First-principles data

PtRhF6 (C2) was studied in r²SCAN, where its cell volume per atom equals 12.2 Å^3/atom.

Within GGA-PBEsol, Ba2Mg6N6Sr (P-31m) is found to have a cell volume per atom of 15.1 Å^3/atom.